{"compound": "Fe2RhAu", "space_group": "I4/mmm", "method": "PET-OMat-S (machine-learned potential)", "cell volume (8 atoms) [Å³]": 112.6, "volume per atom [Å³]": 14.08}